Calculated properties

HSE06 hybrid DFT run on chalcopyrite ZnSiAs2 (I-42d) finished: unit-cell volume (Z = 4) = 346.7 Å³, volume per atom = 21.67 Å³